First-principles data

When C (Fd-3m) is measured, the static permittivity is 5.5 (diamond, 298 K). We ran HSE06+D3 on diamond (C) and found that its ε(0) is 6. We ran r2SCAN meta-GGA on monoclinic ordered In₀.₅Ga₀.₂₅Al₀.₂₅P (space group Cm) and found that its ε(0) is 12. We ran r2SCAN+U and HSE06 on monoclinic manganese chromium oxide Mn₃Cr₃O₈ (space group C2/m) and found that its ε(0) is 10.